{"compound": "AuGeNbO5", "space_group": "P-1, #2", "method": "DFT-r2SCAN", "volume of the conventional unit cell [Å³]": 468.5, "number of atoms in the cell": 32}
{"compound": "AgRhS2", "space_group": "R-3m, #166", "method": "DFT-HSE06", "volume of the conventional unit cell (hexagonal axes, 12 atoms) [Å³]": 232.1}